Calculated properties

ScNiAl2 (No. 63) by PBEsol, quasi-harmonic to first order -> orientationally averaged linear TEC α at T = 300 K (GGA-PBEsol) 10.6 ppm/K, PBEsol mean coefficient of linear thermal expansion (CLTE) between 300 and 1000 K 11.5 ppm/K, mode-averaged Grüneisen parameter at 300 K calculated with the PBEsol functional 1.46
Cs2HgNiCl6 (I4/mmm) by r2SCAN+rVV10 -> net magnetic moment μ 0.0 μB/atom